DFT results

Formula	Symmetry	System	Theory	E$_{ad}$ (intact CH$_4$, r2SCAN) [eV]
ScFeGe (scandium iron germanide)	P-62m	(10-10) face	r2SCAN	-0.32
Ba$_3$Al$_2$Si$_3$ (barium aluminum silicide)	Cmcm	(0 1 0) face	r2SCAN	-0.13